Simulation summary

WK4O4Te (Cm) by r²SCAN+rVV10 -> unit cell volume 600.4 Å³, number of atoms in the cell 20, volume per atom 30.02 Å³
Ir2Rh4Al3Ge3 (iridium rhodium aluminum germanide) (Pmmm) by PET-OMat-S (machine-learned potential) -> unit cell volume (12 atoms) 169.8 Å³
TiNbAl2 intermetallic (P4/mmm) by r2SCAN -> unit cell volume 65.12 Å³, number of atoms in the cell 4, volume per atom 16.28 Å³
Ca2Ni3SnGe (calcium nickel tin germanide) (Pmma) by r2SCAN -> unit cell volume 267.8 Å³, number of formula units Z 2
oxyvanite (V3O5) by PET-OMat-S (machine-learned potential) -> unit cell volume 347.2 Å³, number of atoms in the cell 32
GdNi2Al intermetallic (P63/mmc) by r2SCAN -> unit cell volume 134.3 Å³, number of formula units Z 2
stannite CdCu2SiTe4 (I-42m) by r2SCAN -> unit cell volume (16 atoms) 448.2 Å³
Hg4SnSe5 (I4/mmm) by PBEsol -> unit cell volume 466.8 Å³, number of atoms in the cell 20